{"compound": "IrNi2Re2", "space_group": "No. 11", "method": "r²SCAN", "shear modulus of elasticity [GPa]": 126, "elastic modulus (E) [GPa]": 335}
{"compound": "ZnKGe", "space_group": "No. 194", "method": "r²SCAN", "shear modulus of elasticity [GPa]": 15, "elastic modulus (E) [GPa]": 38}